With PBE0, we obtain for scacchite (Cl2Mn) a site-resolved spin magnetic moment of Mn of 4.51 μ_B.